According to r2SCAN meta-GGA, the (100) surface plane of Nb2NiSi2 in #127 (NM calculation) has a workfunction of 4.2 eV.